First-principles data

Calculations on monoclinic ordered W0.5Mo0.5Ni (space group Pm) with DFT-r2SCAN yield a 400–700 nm absorption cross section per volume of a sphere in water in the small-particle limit of 9.3 μm²/μm³ and a 700–1350 nm absorption cross section per volume of a sphere in water in the small-particle limit of 3.7 μm²/μm³.

Calculations on monoclinic ScZrC (space group C2/m) with DFT-r2SCAN yield a 400–700 nm absorption cross section per volume of a sphere in water in the small-particle limit of 20 μm²/μm³ and a 700–1350 nm absorption cross section per volume of a sphere in water in the small-particle limit of 7.6 μm²/μm³.

With DFT-r2SCAN, we obtain for tetragonal CeCu2Si2 (space group I4/mmm) a 400–700 nm absorption cross section per volume of a sphere in water in the small-particle limit of 15 μm²/μm³ and a 700–1350 nm absorption cross section per volume of a sphere in water in the small-particle limit of 5.5 μm²/μm³.

With DFT-r2SCAN, we obtain for hexagonal Hf6AuAs2 (space group P-62m) a 400–700 nm absorption cross section per volume of a sphere in water in the small-particle limit of 14 μm²/μm³ and a 700–1350 nm absorption cross section per volume of a sphere in water in the small-particle limit of 4.2 μm²/μm³.

Calculations on tetragonal Ti2PdPtCu2Al2 (space group P-4m2) with DFT-r2SCAN yield a 400–700 nm absorption cross section per volume of a sphere in water in the small-particle limit of 15 μm²/μm³ and a 700–1350 nm absorption cross section per volume of a sphere in water in the small-particle limit of 4.5 μm²/μm³.

With DFT-r2SCAN, we obtain for monoclinic Ti2Pd4Au3 (space group C2/m) a 400–700 nm absorption cross section per volume of a sphere in water in the small-particle limit of 8.5 μm²/μm³ and a 700–1350 nm absorption cross section per volume of a sphere in water in the small-particle limit of 3.6 μm²/μm³.

Calculations on orthorhombic Ti2MnCo3 (space group Cmmm) with DFT-r2SCAN yield a 400–700 nm absorption cross section per volume of a sphere in water in the small-particle limit of 7.4 μm²/μm³ and a 700–1350 nm absorption cross section per volume of a sphere in water in the small-particle limit of 4.0 μm²/μm³.

Calculations on orthorhombic NbMnNiIr (space group Pmmm) with DFT-r2SCAN yield a 400–700 nm absorption cross section per volume of a sphere in water in the small-particle limit of 8.1 μm²/μm³ and a 700–1350 nm absorption cross section per volume of a sphere in water in the small-particle limit of 3.1 μm²/μm³.

With DFT-r2SCAN, we obtain for Nd2Zn5Sn (space group Cmcm) a 400–700 nm absorption cross section per volume of a sphere in water in the small-particle limit of 13 μm²/μm³ and a 700–1350 nm absorption cross section per volume of a sphere in water in the small-particle limit of 5.3 μm²/μm³.

With DFT-r2SCAN, we obtain for tetragonal Zr4RhPd (space group P4/mmm) a 400–700 nm absorption cross section per volume of a sphere in water in the small-particle limit of 14 μm²/μm³ and a 700–1350 nm absorption cross section per volume of a sphere in water in the small-particle limit of 4.3 μm²/μm³.

Calculations on tetragonal BaAu2AlGe (space group P4/nmm) with DFT-r2SCAN yield a 400–700 nm absorption cross section per volume of a sphere in water in the small-particle limit of 20 μm²/μm³ and a 700–1350 nm absorption cross section per volume of a sphere in water in the small-particle limit of 7.0 μm²/μm³.

Calculations on monoclinic Rh2Ga9 (space group Pc) with DFT-r2SCAN yield a 400–700 nm absorption cross section per volume of a sphere in water in the small-particle limit of 8.8 μm²/μm³ and a 700–1350 nm absorption cross section per volume of a sphere in water in the small-particle limit of 3.1 μm²/μm³.